DFT results

Compound & Symmetry & Method & Electron mass (at 10° from [10−1]) [m_e] & Electron mass (across that direction) [m_e] \\
\hline
Tl$_2$ThSnS$_4$ & P2/m, No. 10 & r2SCAN+rVV10 & 1.3 & 0.26 \\